{"formula": "RbLaSe4", "sg": "P4/nbm", "xc": "r2SCAN+rVV10", "isochoric heat capacity (50 K) [J/(mol K)]": 72.6, "isochoric heat capacity (100 K) [J/(mol K)]": 116.4, "isochoric heat capacity (200 K) [J/(mol K)]": 139.2, "isochoric heat capacity (298 K) [J/(mol K)]": 144.6, "isochoric heat capacity (600 K) [J/(mol K)]": 148.2, "isochoric heat capacity (1000 K) [J/(mol K)]": 149.4}
{"formula": "C6H6N2O8U", "sg": "Pc", "xc": "r2SCAN+rVV10", "isochoric heat capacity (50 K) [J/(mol K)]": 58, "isochoric heat capacity (100 K) [J/(mol K)]": 124, "isochoric heat capacity (200 K) [J/(mol K)]": 212, "isochoric heat capacity (298 K) [J/(mol K)]": 276, "isochoric heat capacity (600 K) [J/(mol K)]": 405, "isochoric heat capacity (1000 K) [J/(mol K)]": 478}
{"formula": "Mo", "sg": "Im-3m", "xc": "r2SCAN meta-GGA", "isochoric heat capacity (50 K) [J/(mol K)]": 3.8, "isochoric heat capacity (100 K) [J/(mol K)]": 13.7, "isochoric heat capacity (200 K) [J/(mol K)]": 21.2, "isochoric heat capacity (298 K) [J/(mol K)]": 23.1, "isochoric heat capacity (600 K) [J/(mol K)]": 24.5, "isochoric heat capacity (1000 K) [J/(mol K)]": 24.8, "experimental value": "heat capacity = 24.1 J/(mol K) (bcc, 293 K)"}
{"formula": "AcOCl", "sg": "P4/nmm", "xc": "r2SCAN meta-GGA", "isochoric heat capacity (50 K) [J/(mol K)]": 21.0, "isochoric heat capacity (100 K) [J/(mol K)]": 42.3, "isochoric heat capacity (200 K) [J/(mol K)]": 60.6, "isochoric heat capacity (298 K) [J/(mol K)]": 67.5, "isochoric heat capacity (600 K) [J/(mol K)]": 72.9, "isochoric heat capacity (1000 K) [J/(mol K)]": 74.1}
{"formula": "beta-NaMnO2", "xc": "r2SCAN+U", "isochoric heat capacity (50 K) [J/(mol K)]": 7.6, "isochoric heat capacity (100 K) [J/(mol K)]": 30.4, "isochoric heat capacity (200 K) [J/(mol K)]": 63.2, "isochoric heat capacity (298 K) [J/(mol K)]": 78.8, "isochoric heat capacity (600 K) [J/(mol K)]": 93.6, "isochoric heat capacity (1000 K) [J/(mol K)]": 97.6}
{"formula": "Sr5Sn2P6", "sg": "Pbam", "xc": "r2SCAN+rVV10", "isochoric heat capacity (50 K) [J/(mol K)]": 99, "isochoric heat capacity (100 K) [J/(mol K)]": 203, "isochoric heat capacity (200 K) [J/(mol K)]": 282, "isochoric heat capacity (298 K) [J/(mol K)]": 303, "isochoric heat capacity (600 K) [J/(mol K)]": 318, "isochoric heat capacity (1000 K) [J/(mol K)]": 322}
{"formula": "KNdW2O8", "sg": "C2/m", "xc": "r2SCAN meta-GGA", "isochoric heat capacity (50 K) [J/(mol K)]": 46, "isochoric heat capacity (100 K) [J/(mol K)]": 108, "isochoric heat capacity (200 K) [J/(mol K)]": 186, "isochoric heat capacity (298 K) [J/(mol K)]": 227, "isochoric heat capacity (600 K) [J/(mol K)]": 275, "isochoric heat capacity (1000 K) [J/(mol K)]": 289}
{"formula": "In5S5Br", "sg": "Pmn21", "xc": "r2SCAN meta-GGA", "isochoric heat capacity (50 K) [J/(mol K)]": 102, "isochoric heat capacity (100 K) [J/(mol K)]": 179, "isochoric heat capacity (200 K) [J/(mol K)]": 240, "isochoric heat capacity (298 K) [J/(mol K)]": 257, "isochoric heat capacity (600 K) [J/(mol K)]": 270, "isochoric heat capacity (1000 K) [J/(mol K)]": 273}
{"formula": "Cd2Ru2O7", "sg": "Fd-3m", "xc": "r2SCAN meta-GGA", "isochoric heat capacity (50 K) [J/(mol K)]": 42, "isochoric heat capacity (100 K) [J/(mol K)]": 99, "isochoric heat capacity (200 K) [J/(mol K)]": 177, "isochoric heat capacity (298 K) [J/(mol K)]": 217, "isochoric heat capacity (600 K) [J/(mol K)]": 256, "isochoric heat capacity (1000 K) [J/(mol K)]": 267}
{"formula": "YZn3N3", "sg": "P6_3/mmc", "xc": "r2SCAN meta-GGA", "isochoric heat capacity (50 K) [J/(mol K)]": 28.0, "isochoric heat capacity (100 K) [J/(mol K)]": 69.3, "isochoric heat capacity (200 K) [J/(mol K)]": 118.3, "isochoric heat capacity (298 K) [J/(mol K)]": 142.8, "isochoric heat capacity (600 K) [J/(mol K)]": 165.2, "isochoric heat capacity (1000 K) [J/(mol K)]": 170.8}
{"formula": "Zr2S", "sg": "Pnnm", "xc": "r2SCAN meta-GGA", "isochoric heat capacity (50 K) [J/(mol K)]": 13.5, "isochoric heat capacity (100 K) [J/(mol K)]": 39.9, "isochoric heat capacity (200 K) [J/(mol K)]": 62.1, "isochoric heat capacity (298 K) [J/(mol K)]": 68.7, "isochoric heat capacity (600 K) [J/(mol K)]": 73.2, "isochoric heat capacity (1000 K) [J/(mol K)]": 74.1}
{"formula": "Tl2Hg3S4", "sg": "C2/c", "xc": "r2SCAN+rVV10", "isochoric heat capacity (50 K) [J/(mol K)]": 118.8, "isochoric heat capacity (100 K) [J/(mol K)]": 165.6, "isochoric heat capacity (200 K) [J/(mol K)]": 202.5, "isochoric heat capacity (298 K) [J/(mol K)]": 213.3, "isochoric heat capacity (600 K) [J/(mol K)]": 221.4, "isochoric heat capacity (1000 K) [J/(mol K)]": 223.2}
{"formula": "BaNd2Sc2O7", "sg": "P4_2/mnm", "xc": "r2SCAN meta-GGA", "isochoric heat capacity (50 K) [J/(mol K)]": 43, "isochoric heat capacity (100 K) [J/(mol K)]": 112, "isochoric heat capacity (200 K) [J/(mol K)]": 204, "isochoric heat capacity (298 K) [J/(mol K)]": 246, "isochoric heat capacity (600 K) [J/(mol K)]": 283, "isochoric heat capacity (1000 K) [J/(mol K)]": 293}
{"formula": "MgSc2S4", "sg": "Fd-3m", "xc": "r2SCAN meta-GGA", "isochoric heat capacity (50 K) [J/(mol K)]": 25.2, "isochoric heat capacity (100 K) [J/(mol K)]": 79.1, "isochoric heat capacity (200 K) [J/(mol K)]": 137.2, "isochoric heat capacity (298 K) [J/(mol K)]": 155.4, "isochoric heat capacity (600 K) [J/(mol K)]": 169.4, "isochoric heat capacity (1000 K) [J/(mol K)]": 172.9}
{"formula": "CsI2Br", "sg": "Pnma", "xc": "r2SCAN+rVV10", "isochoric heat capacity (50 K) [J/(mol K)]": 70.8, "isochoric heat capacity (100 K) [J/(mol K)]": 90.0, "isochoric heat capacity (200 K) [J/(mol K)]": 97.2, "isochoric heat capacity (298 K) [J/(mol K)]": 98.4, "isochoric heat capacity (600 K) [J/(mol K)]": 99.6, "isochoric heat capacity (1000 K) [J/(mol K)]": 99.6}
{"formula": "CaTeO3", "sg": "P2_1", "xc": "r2SCAN meta-GGA", "isochoric heat capacity (50 K) [J/(mol K)]": 23.5, "isochoric heat capacity (100 K) [J/(mol K)]": 52.0, "isochoric heat capacity (200 K) [J/(mol K)]": 83.5, "isochoric heat capacity (298 K) [J/(mol K)]": 99.0, "isochoric heat capacity (600 K) [J/(mol K)]": 116.5, "isochoric heat capacity (1000 K) [J/(mol K)]": 121.5}